First-principles data

| crystal | symmetry | case | theory | remark | result | expt. |
|---|---|---|---|---|---|---|
| amorphous La52Al48 oxynitride with 29% N | - | - | r2SCAN+rVV10 | a learned potential made the glass | vibrational entropy S_vib at room temperature 2.48 k_B per atom; zero-point vibrational energy (ZPVE) 68.6 meV atom⁻¹ | - |
| InCoTi | Cmcm | - | r2SCAN | - | E_hull 140 meV atom⁻¹; energy of cohesion 4.11 eV atom⁻¹; DOS at EF 0.38 per eV per atom; bare Sommerfeld coefficient 2.64 mJ/(mol K²); D_calc 7.26 g/cm3 | - |
| Ga₃RhIr₂Mg₃(10-10) surface | P-62m | 6.3 Å film | PBEsol+DMFT | - | γ 7.659 mJ/(mol K²) | - |
| Ni4PtSe8 | C2/m | - | r2SCAN | - | E_hull 82 meV atom⁻¹; energy of cohesion 3.72 eV atom⁻¹; DOS at EF 0.56 per eV per atom; bare Sommerfeld coefficient 17.0 mJ/(mol K²); D_calc 7.25 g/cm3 | - |
| Ag3Al | P-6m2 | - | PBEsol | - | lowest zone-center optical phonon frequency (negative if imaginary) 62.17 1/cm; average linear thermal expansion coefficient at room temperature 17.00 ppm/°C; basal-plane linear expansion coefficient α⊥ at room temperature 18.60 ppm/°C; linear expansion coefficient α∥c at room temperature 13.81 ppm/°C; Grüneisen constant γ at room temperature 2.366; isobaric heat capacity Cp at room temperature 99.52 J/(mol K) | Ag3Al (P4332): heat capacity = 100 J/(mol K) (290 to 373 K, mean over 17-100 C); Ag3Al (cubic): linear thermal expansion coefficient = 21.1 10⁻⁶/K (298 K) |
| Pd₂Sr₅Ge | I4/mcm | - | r2SCAN | - | E_hull 33 meV atom⁻¹; energy of cohesion 3.18 eV atom⁻¹; DOS at EF 0.55 per eV per atom; bare Sommerfeld coefficient 10.40 mJ/(mol K²); D_calc 4.74 g/cm3 | - |
| Ru2Co5Ni3 | P3m1 | - | PBEsol+DMFT | - | γ 133.0 mJ/(mol K²) | - |
| In₅Bi₃S₁₂ | C2/m | - | r2SCAN | - | CV at 50 K 156 J/(mol K); CV at 100 K 304 J/(mol K); CV at 200 K 428 J/(mol K); CV at 298 K 464 J/(mol K); CV at 600 K 490 J/(mol K); CV at 1000 K 496 J/(mol K) | - |
| ZrPr₂S₅ | Pnma | - | r2SCAN | - | phonon contribution to the entropy (T = 50 K) 20.0 J/(mol K); phonon contribution to the entropy (T = 100 K) 72.0 J/(mol K); phonon contribution to the entropy (T = 200 K) 168.8 J/(mol K); phonon contribution to the entropy (T = 298 K) 239.2 J/(mol K); phonon contribution to the entropy (T = 600 K) 372.0 J/(mol K); phonon contribution to the entropy (T = 1000 K) 472.8 J/(mol K) | - |
| CuAl2-type NiZr₂ | - | - | r2SCAN, harmonic, at constant volume | - | Cv (r2SCAN, harmonic, T = 298 K) 71.7 J/(mol K) | - |
| copper germanium telluride (Cu2GeTe3) | Cc | - | r2SCAN+rVV10 | - | E_hull 17 meV atom⁻¹; energy of cohesion 3.40 eV atom⁻¹; DOS at EF 0.07 per eV per atom; bare Sommerfeld coefficient 0.96 mJ/(mol K²); D_calc 6.11 g/cm3; formation energy with SOC -0.090 eV atom⁻¹ | Cu2GeTe3 (phase not stated): formation enthalpy = -92 kJ/mol, or -0.159 eV/atom (298 K, EMF); Cu2GeTe3 (tetragonal): density = 6.13 g/cm³ (X-ray density from measured cell) |
| SiAlCaOxNy glass (Si:Al:Ca = 60:23:17, O:N = 41:59) | - | - | r2SCAN+rVV10 | a learned potential made the glass | vibrational entropy S_vib at room temperature 1.54 k_B per atom; zero-point vibrational energy (ZPVE) 98.8 meV atom⁻¹ | - |